r2SCAN+rVV10 run on tetragonal Ba2SeF2 (space group I4/mmm), at 600 K finished: lattice contribution to the thermal conductivity along a within one grain of size 100 nm = 1.9 W/m-K, lattice thermal conductivity along the b axis within a single 100 nm grain = 1.9 W/m-K, single-grain lattice thermal conductivity κl (c axis, 100 nm grain) = 0.91 W/m-K
r²SCAN run on monoclinic NbSrF7 (space group P21/m), at 300 K finished: lattice contribution to the thermal conductivity along a within one grain of size 100 nm = 1.1 W/m-K, lattice thermal conductivity along the b axis within a single 100 nm grain = 1.1 W/m-K, single-grain lattice thermal conductivity κl (c axis, 100 nm grain) = 1.1 W/m-K
r²SCAN run on orthorhombic TiNd2O5 (space group Pnma), at 300 K finished: lattice contribution to the thermal conductivity along a within one grain of size 100 nm = 2.6 W/m-K, lattice thermal conductivity along the b axis within a single 100 nm grain = 5.4 W/m-K, single-grain lattice thermal conductivity κl (c axis, 100 nm grain) = 2.3 W/m-K
r2SCAN+rVV10 run on orthorhombic AlCuCl4 (space group Pna21), at 300 K finished: lattice contribution to the thermal conductivity along a within one grain of size 100 nm = 0.42 W/m-K, lattice thermal conductivity along the b axis within a single 100 nm grain = 0.40 W/m-K, single-grain lattice thermal conductivity κl (c axis, 100 nm grain) = 0.55 W/m-K
r²SCAN run on monoclinic LaBaBS4 (space group P21/m), at 300 K finished: lattice contribution to the thermal conductivity along a within one grain of size 100 nm = 0.62 W/m-K, lattice thermal conductivity along the b axis within a single 100 nm grain = 0.89 W/m-K, single-grain lattice thermal conductivity κl (c axis, 100 nm grain) = 0.81 W/m-K
r²SCAN run on triclinic MnCa2N3 (space group P-1), at 300 K finished: lattice contribution to the thermal conductivity along a within one grain of size 100 nm = 2.4 W/m-K, lattice thermal conductivity along the b axis within a single 100 nm grain = 3.6 W/m-K, single-grain lattice thermal conductivity κl (c axis, 100 nm grain) = 3.8 W/m-K
r²SCAN run on orthorhombic Cu2SrO3 (space group Cmmm), at 600 K finished: lattice contribution to the thermal conductivity along a within one grain of size 100 nm = 4.9 W/m-K, lattice thermal conductivity along the b axis within a single 100 nm grain = 3.2 W/m-K, single-grain lattice thermal conductivity κl (c axis, 100 nm grain) = 1.7 W/m-K
r²SCAN run on monoclinic Al2GaAs3 (space group Cc), at 300 K finished: lattice contribution to the thermal conductivity along a within one grain of size 100 nm = 12 W/m-K, lattice thermal conductivity along the b axis within a single 100 nm grain = 11 W/m-K, single-grain lattice thermal conductivity κl (c axis, 100 nm grain) = 12 W/m-K